Crystal & Space group & System & Method & Remark & Result \\
\hline
MnFeSi & P3m1 & - & HSE06 & - & theoretical E$_g$ (one spin channel) 1.12 eV \\
Ca$_2$NF & Fd$\bar{3}$m & oxygen replacing fluorine & r²SCAN with HSE06 band edges & further charges may be stable & unpaired-spin count for q = 0 1; unpaired-spin count for q = -1 0.00 \\